crystal & space group & case & method & remark & result \\
\hline
C₅H₁₁NO₂S & C2/c, no. 15 & - & DFT-HSE06 & - & calculated least direct gap 5.36 eV; calculated band gap with spin-orbit coupling 5.03 eV \\
double perovskite Ca₃WO₆ & - & gadolinium dopant on a calcium site (Gd_Ca), on the 4e position, fractional coordinates 0.23, 0.06, 0.74 & r²SCAN with HSE06 band edges & further charges may be stable & zero phonon line (hole capture at charge 0) 3.95 eV; relaxation energy (hole capture at charge 0) 0.92 eV; mean phonon energy (hole capture at charge 0) 80 meV; lower bound on the Huang Rhys factor (hole capture at charge 0) 11.4; classical barrier to nonradiative capture (hole capture at charge 0) 2.50 eV; emission peak if radiative (hole capture at charge 0) 3.03 eV \\
Dy₃AlC & Pm3̄m, no. 221 & - & r²SCAN+SOC & The undoped crystal's own electrons and holes change the coefficient by 10 μV/K or more up to 10²⁰ per cm³ at 300 K, up to 10²¹ at 600 K and up to 10²¹ at 900 K, and the second set's often at heavier doping and lower temperature too. Those values, of which some even have their sign reversed, hang on the overlap, and on giving electrons and holes the same relaxation time. r2SCAN can close a real gap. In the DFT code and without spin-orbit coupling, HSE06 gives these bands no gap & undoped carriers of each sign (300 K) 9.5e+19 per cm³; undoped carriers of each sign (600 K) 2e+20 per cm³; undoped carriers of each sign (900 K) 3.7e+20 per cm³ \\
LaTiTaO₆ & C2, no. 5 & holes & HSE06+SOC & - & highest power factor over relaxation time (300 K) 8.6 ×10¹⁰ W/(m K² s); highest power factor over relaxation time (600 K) 16 ×10¹⁰ W/(m K² s); highest power factor over relaxation time (900 K) 19 ×10¹⁰ W/(m K² s) \\
AgCuGa₂ & I4̄m2, no. 119 & - & DFT-r2SCAN & - & resistivity times mean free path, ρλ (in the basal plane) 7.392 10⁻¹⁶ Ω m² \\
Ba₃S₄I₂ & C2/c, no. 15 & oxygen dopant on an iodine site (O_I) & r²SCAN+rVV10 with HSE06 band edges & further charges may be stable & zero phonon line (electron capture at charge 0) 2.42 eV; relaxation energy (electron capture at charge 0) 0.51 eV; mean phonon energy (electron capture at charge 0) 34 meV; lower bound on the Huang Rhys factor (electron capture at charge 0) 14.9; classical barrier to nonradiative capture (electron capture at charge 0) 1.81 eV; emission peak if radiative (electron capture at charge 0) 1.92 eV \\
SrCa₂Te₃ & Immm, no. 71 & - & r²SCAN+rVV10 & - & energy above hull 11 meV/atom; cohesive energy 4.27 eV/atom; density 4.53 g/cm³; formation energy with spin-orbit coupling -1.945 eV/atom \\
Ti3CS3 & P21/m & - & DFT-r2SCAN & - & unscreened plasma energy of free electrons 1.97 eV; least unscreened plasma energy over polarisations 0.78 eV; lowest plasmon 21.42 eV; sunlight absorbed by an opaque piece 56 %; daylight through a 10 nm film 38 %; width of hyperbolic range 0.49 eV \\
K₄P₂O₇ & P6₃/mmc, no. 194 & - & DFT-r2SCAN & has imaginary modes; without LO-TO splitting & highest zone-center phonon 1116 cm⁻¹ \\
Ca3Co(CN)3 & P63/m & - & DFT-r2SCAN & - & energy above hull 0.0 meV/atom; cohesive energy 5.54 eV/atom; density 2.81 g/cm³ \\
CeCo₂As₂ & I4/mmm, no. 139 & - & DFT-r2SCAN & - & electrons per atom (filled shells, Ce 5d) 2.4; electrons per atom (filled shells, Ce 4f) 1.2; band centre from the Fermi level (filled shells, Ce 4f) -0.64 eV; electrons per atom (filled shells, Co 3d) 7.9; band centre from the Fermi level (filled shells, Co 3d) -2.24 eV; electrons per atom (filled shells, As 4s) 1.5 \\
ScAlB₃ & Cmcm, no. 63 & - & Meep, on r²SCAN & - & wire-grid extinction ratio at 365 nm 30.3 dB; wire-grid transmittance at 365 nm 65 % \\
HgCdSTe & R3m & - & PET-OMat-S (machine-learned potential) & - & lowest optical phonon at the zone centre (negative if imaginary) 14.96 cm⁻¹ \\
MgInMoF6 & P-31c & - & r²SCAN+U & without LO-TO splitting & highest zone-center phonon 536 cm⁻¹ \\
K₂Tl₃InBr₆ & C2/m, no. 12 & - & r²SCAN+rVV10 & - & calculated band gap 2.4 eV \\
CaLaPd & P21/c & - & DFT-r2SCAN & - & electrons per atom (filled shells, La 5d) 2.4; band centre from the Fermi level (filled shells, La 5d) -1.67 eV; electrons per atom (filled shells, La 4f) 0.1; band centre from the Fermi level (filled shells, La 4f) -2.26 eV; electrons per atom (filled shells, Pd 4d) 9.3; band centre from the Fermi level (filled shells, Pd 4d) -3.46 eV \\
Li₄Sn₃Se₈ & R3̄m, no. 166 & - & DFT-r2SCAN & - & hole mass (in the ab plane) 0.91 m_e; hole mass (along c) 3.0 m_e \\
GaO & Imm2, no. 44 & - & DFT-r2SCAN & - & strongest infrared line 516 cm-1; strongest infrared line's intensity 431 km/mol; total infrared intensity 1273 km/mol; highest polar longitudinal frequency 722 cm-1 \\
AgScS₂ & R3m, no. 160 & - & DFT-r2SCAN & - & electron density of states mass 3.9 m_e; effective density of conduction states at 300 K 1.9e+20 per cm³; distance to the next conduction band 1.36 eV; hole mass 0.89 m_e; hole density of states mass 4.1 m_e; effective density of valence states at 300 K 2.1e+20 per cm³ \\
In₂Se₅ & I4/m, no. 87 & - & DFT-PBEsol & - & static dielectric constant 22 \\
Ag₃Zn₂F₈ & C2/m, no. 12 & - & DFT-r2SCAN & - & energy above hull 93 meV/atom; cohesive energy 3.20 eV/atom; density 5.36 g/cm³ \\
Ba3Ga2Te6 & C2/c & - & r²SCAN+rVV10 shifted to the HSE06 gap & - & refractive index at 589 nm (at 6° from c) 2.98; refractive index at 589 nm (nearly perpendicular to the bc plane) 3.00; refractive index at 589 nm (along b) 3.07 \\
NbFeCoAl & F4̄3m, no. 216 & - & DFT-r2SCAN & - & states at the Fermi level 0.29 per eV per atom \\
Sc₅Mg₄ & P6₃/mcm, no. 193 & - & DFT-r2SCAN & - & absorption of a small sphere in water (400 to 700 nm) 23 μm²/μm³; absorption of a small sphere in water (700 to 1350 nm) 7.2 μm²/μm³ \\